NiAlAs [F-43m] was studied in r²SCAN, where its unscreened plasma energy of the conduction electrons equals 3.66 eV, its energy of the lowest plasmon mode equals 18.99 eV, its total solar absorptance of an opaque surface equals 54 %, its VLT (10 nm film) equals 25 % and its avg. Im ε<sub>inter</sub> for λ from 800 to 2500 nm equals 9.6.